First-principles data

formula & space group & theory & result \\
\hline
Zr2V3Fe & R-3m & r²SCAN & cell volume (hexagonal axes, Z = 3) 290.3 Å³ \\
Ti3S3Se2Te & P3m1 & rVV10 & volume of the conventional unit cell 199.0 Å³; number of atoms in the cell 9; volume per atom 22.12 Å³ \\
K6Li4Ba5Mg5H30 & R3m & r²SCAN & conventional cell volume (hexagonal axes, 150 atoms) 2085 Å³ \\
Cd2Zn5STe6 & R3m & GGA-PBEsol & cell volume V (hexagonal axes, 42 atoms) 1189 Å³; volume per atom 28.31 Å³ \\